Calculated properties

## xenotime terbium phosphate, mobile electrons
HSE06 hybrid DFT results
maximum power factor divided by relaxation time at 300 K: 21 ×10¹⁰ W/(m K² s)
maximum power factor divided by relaxation time at 600 K: 47 ×10¹⁰ W/(m K² s)
maximum power factor divided by relaxation time at 900 K: 66 ×10¹⁰ W/(m K² s)

## Ni2CuAl5 (Imm2, #44)
r2SCAN meta-GGA results
theoretical density: 5.001 g/cc
mean nearest-neighbour (NN) spacing: 2.578 Å
length of lattice vector a: 3.645 Å
lattice parameter b: 3.739 Å
c: 15.39 Å
average Cu-site bond length (12 nearest neighbors): 2.665 Å

## Ba2MgSe3 (Pnma, #62)
r²SCAN+rVV10 results
Vzz at the Mg nucleus: 0.24 ×10²¹ V/m²
EFG asymmetry (Mg): 0.83
magnitude of e²qQ/h at the Mg site: 1.14 MHz
highest Mg NQR frequency: 0.311 MHz

## Sm2MoMn3Ge4 (P-4m2), (103) surface
r2SCAN meta-GGA results
surface energy: 1.2 J/m2

## BaYZn3GaO7 (P63mc)
r2SCAN meta-GGA results
formation enthalpy: -2.4 eV atom⁻¹

## film of Be2Fe on AlN(0001)
r²SCAN with HSE06 band edges results
remark: this method failed its lab check
n-type SBH: 2.74 eV
p-type SBH: 2.87 eV

## KBaHgSb (F-43m, #216), neutral barium-on-potassium antisite defect (BaK), 32-atom cell, chemical potentials of the pure elements
PBEsol+D3 results
remark: doubtful
energy of formation: -0.4 eV

## Hf2IrAl3 (P63/mmc)
r2SCAN meta-GGA results
remark: metallic, and in good metals electrons carry most of the heat
bulk-to-shear modulus ratio: 1.56
longitudinal wave velocity: 5.35 km/s
shear wave velocity: 3.15 km/s
Debye velocity: 3.49 km/s
θD: 407 K
glass limit of κ_lat: 1.0 W m-1 K-1

## PbBrF (P4/nmm)
PBE+D3 results
K0: 45 GPa

## K2(OH)Br (P21/m, #11), bromine vacancy (VBr)
r²SCAN with HSE06 band edges results
donor level (+/0) above Ev: 3.95 eV
donor ionization energy (+/0): 1.22 eV

## MoNi12Sb3 (P4/mmm, #123)
r²SCAN + SOC results
μ_orb of Mo (spins ∥ a): -0.008 Bohr magnetons

## MgAg7Al4 (P-3m1, #164)
r2SCAN meta-GGA results
Vzz at the Mg nucleus: -0.32 ×10²¹ V/m²
EFG asymmetry (Mg): 0.00
magnitude of e²qQ/h at the Mg site: 1.54 MHz
highest Mg NQR frequency: 0.462 MHz